| Formula | Symmetry | Functional | Volume [Å³/atom] |
|---|---|---|---|
| ordered Mg0.5Cd0.25Hg0.25S0.5Se0.5 | Pmm2 | PET-MAD-S 1.6 (machine-learned potential) | 25.9 |